Calculated properties

AuZrAsO5 (C2/c) by AM05 => mean electron effective mass 0.74 electron masses
LaAlSiO5 (C2/c) by LAK (remark: doubtful) => mean electron effective mass 5.84 electron masses
orthorhombic Nd3SbO7 (Cmcm) by DFT-r2SCAN => mean electron effective mass 0.57 electron masses
Tb2Co(SO4)2(TeO3)2 (P-1) by r2SCAN+U => mean electron effective mass 42.00 electron masses